DFT results

orthorhombic Ba3Au4Al4 intermetallic [Cmcm, No. 63] | r²SCAN | states at the Fermi level: 0.43 per eV per atom
monoclinic Se2Te [C2, No. 5] | r2SCAN+rVV10 | computed least direct gap: 0.84 eV